Calculated properties

| Crystal | Space group | Method | Maximum sphere-projected spin moment [μ_B] |
|---|---|---|---|
| Mn(HF2)2 | Fddd | r²SCAN+U | 4.38 |